Calculated properties

crystal, space group, case, theory, result
Ti-Al compound Ti4Al5, I4/mmm, "(110) face, 12.2 Å thin film", r²SCAN, average distance from each atom to its closest neighbor 2.726 Å; z_max − z_min of the slab's atomic positions 10.28 Å; minimum interatomic distance 2.689 Å
AuPbBi, F-43m, on the lattice of AuSnBi, r²SCAN, average distance from each atom to its closest neighbor 2.980 Å; average of the 4 shortest interatomic distances from the Pb site 2.980 Å